First-principles data

| Compound | Space group | Theory | Remark | Result |
|---|---|---|---|---|
| Bi2PbCu | P4/mmm | DFT (PBEsol) | - | cell volume (Z = 1) 101.7 Å³ |
| AlBr3 (aluminium tribromide) | P21/c | DFT (PBEsol) | it relaxed far from the starting structure | cell volume (16 atoms) 628.8 Å³ |
| Co7Nb6 μ phase | - | DFT (PBEsol) | - | cell volume (hexagonal axes) 516.0 Å³; number of atoms in the cell 39 |
| YNiAl4Si2 | R-3m | DFT (r2SCAN) | - | cell volume (hexagonal axes) 434.2 Å³; number of atoms in the cell 24; volume per atom 18.09 Å³ |